ReSTe (R3m, no. 160), two-dimensional crystal, 2-layer / r²SCAN+rVV10+SOC / energy of cleavage: 0.4 J m-2
chromium hydride (CrH) (P6_3/mmc, no. 194), kelvin: 600 / PBEsol+DMFT at 600 K / percentage of magnetic-ion-derived states at the poorer edge of the DMFT gap Eg, reported as 0 if Eg is zero or set by a wide band: 0.0 %